Simulation summary

Task: estimate the PBEsol, quasi-harmonic to first order, at constant pressure, with the electrons' part, if any result for BaTb2MgO5 (Immm).
Answer: molar heat capacity Cp at room temperature using the PBEsol functional 190.8 J/(mol K)